We ran r2SCAN on Pu3Pb in P4mm and found that its total spin moment per formula unit is 0.00 μB.